Calculated properties

PBEsol+D3(BJ) gives SnBr2I2 (space group C2/c) (under 1.5 GPa pressure) a calculated band-gap energy of 1.46 eV.
r2SCAN shifted to the HSE06 gap gives CaMg2OsH8 (space group P-3m1) a zero-frequency electronic refractive index of 2.07, an electronic contribution to the dielectric constant of 4.28, a RI at 589 nm of 2.13, a Δn (long-wavelength limit) of 0.022, a 589 nm birefringence of 0.025 and an Abbe number V_d of 26.